DFT results

monoclinic MoAl2 (P2/m, #10) / PET-MAD-S 1.6 (machine-learned potential) / unit-cell volume (Z = 2): 91.84 Å³ / volume per atom: 15.31 Å³
tetragonal ZrRuSi (P4/nmm, #129) / MACE-MPA-0 (machine-learned potential) / unit-cell volume: 104.4 Å³ / number of formula units Z: 2
triclinic Sr2Cu2Tc2O7 (P1, #1) / r²SCAN+U / conventional cell volume: 318.0 Å³ / number of atoms in the cell: 26
cubic Ba2ScUO6 (Fm-3m, #225) / r²SCAN / unit cell volume (Z = 4): 616.0 Å³